Computed values

We ran r2SCAN + spin-orbit coupling on CsGa7 (R-3m) (remark: The undoped crystal's own electrons and holes change the coefficient by 10 μV/K or more up to 10²⁰ per cm³ at 300 K, up to 10²⁰ at 600 K and up to 10²⁰ at 900 K, and the second set's often at heavier doping and lower temperature too. Those values, of which some even have their sign reversed, hang on the overlap, and on giving electrons and holes the same relaxation time. r2SCAN can close a real gap. HSE06 gives these bands no gap) and found that its undoped conductivity over relaxation time (300 K) is 130 ×10¹⁸ per Ω m s, its undoped conductivity over relaxation time (600 K) is 120 ×10¹⁸ per Ω m s and its undoped conductivity over relaxation time (900 K) is 120 ×10¹⁸ per Ω m s.
We ran DFT-r2SCAN on Rb2LiAsO4 (Cmc21) and found that its hole mass (along a) is 2.3 m_e, its hole mass (along c) is 7.6 m_e and its hole mass (along b) is 49 m_e.
We ran DFT-r2SCAN on monoclinic KDyW2O8 and found that its electron mass (at 2° from [10−1]) is 2.4 m_e, its electron mass (at 22° from the normal to the ab plane) is 3.6 m_e and its electron mass (along b) is 20 m_e.
When Ta2O5 (phase not stated) is measured, the refractive index is 2.27 (at 488 nm). When tantalum pentoxide (C2/m) is calculated with HSE06+BSE, the binding energy of the lowest direct exciton is 0.709 eV, the energy of the lowest bright exciton is 4.039 eV and the refractive index at 589 nm with excitons is 2.092.
When Y2Pt9Bi (P4/mmm) is calculated with DFT-r2SCAN, the states at Fermi level with spin-orbit coupling is 0.46 per eV per atom.
When Pr on Na's site in Na2Te2O5 (C2/c) (site 8f at 0.17 0.01 0.71) is calculated with r2SCAN with HSE06 band edges (remark: further charges may be stable; 4f levels left out), the transition level above valence band (+2/0) is 2.56 eV and the transition level below conduction band (+2/0) is 1.53 eV.
We ran DFT-r2SCAN on Ba3MoN3 (Cmcm) and found that its theoretical band gap is 0.00 eV.
When copper indium sulfide (R3m) is calculated with DFT-r2SCAN, the sunlight absorbed by an opaque piece is 75 %, the daylight through a 10 nm film is 64 %, the width of hyperbolic range is 0.00 eV and the mean interband ε2 from 800 to 2500 nm is 2.6.